First-principles data

orthorhombic ReCoP (Pnma) by MACE-MPA-0 (machine-learned potential) -> conventional cell volume (12 atoms) 140.6 Å³, volume per atom 11.72 Å³
monoclinic Sb5Se5S2 (C2/m) by r2SCAN+rVV10 -> unit-cell volume (24 atoms) 648.5 Å³
1T-HfSe2 (P-3m1) by PET-OMat-S+D3(BJ) (machine-learned potential) -> cell volume V 72.81 Å³, number of atoms in the cell 3
rhombohedral Hf5O4N (R-3m) by PBEsol -> cell volume (hexagonal axes, Z = 3) 343.8 Å³
Hf3IrAu2Al3 (P-62m) by r2SCAN -> conventional cell volume (9 atoms) 159.7 Å³, volume per atom 17.75 Å³
Sc2SbS5 (P-1) by r2SCAN+rVV10 -> unit cell volume 758.7 Å³, number of atoms in the cell 32, volume per atom 23.71 Å³
SrLaGaO4 (I4mm) by r2SCAN+rVV10 -> unit cell volume 184.5 Å³, number of formula units Z 2, volume per atom 13.18 Å³
orthorhombic LuTaO4 (Cmc2_1) by PBEsol -> unit cell volume 312.2 Å³, number of formula units Z 4
monoclinic Te2SeSO8 (Cm) by r2SCAN -> unit-cell volume 365.6 Å³, number of atoms in the cell 24
Nb2HfTaC2N2 (C2/m) by SevenNet-0 (machine-learned potential) -> unit cell volume 365.1 Å³, number of atoms in the cell 32
trigonal Na4Ti3Mn2O12 (P-3) by PBE+U -> conventional cell volume (21 atoms) 232.9 Å³, volume per atom 11.09 Å³
Sr2BiBr (R-3m) by r2SCAN+rVV10 -> unit cell volume (hexagonal axes, 12 atoms) 443.5 Å³